Simulation summary

With DFT (r2SCAN), we obtain for MgSnP [#129] a heat of formation of -0.31 eV/atom. With DFT (r2SCAN), we obtain for LiTiO(BO3) [Pnma] a theoretical band gap of 3.30 eV.